As2SSc3 (Immm, No. 71), -2% biaxial strain in the (100) plane
functional: r²SCAN
maximum first-shell Sc–neighbour separation r_max: 2.689 Å
lattice strain perpendicular to the (100) planes: 1.230 %